Simulation summary

compound & space group & theory & result \\
\hline
monoclinic Na2 Pt1 S2 & C2/m & r2SCAN+rVV10 & conventional cell volume 201.7 Å³; number of formula units Z 2 \\
SmZrF7 & P21 & DFT (PBE) & volume of the unit cell 302.0 Å³; number of atoms in the cell 18; volume per atom 16.78 Å³ \\
cubic Ag1 La1 Mg1 Na1 & F4̄3m & OFR2 & unit-cell volume 414.2 Å³; number of atoms in the cell 16 \\
monoclinic C6 Ge5 Pb3 & Cm & HISS & cell volume V (28 atoms) 476.4 Å³ \\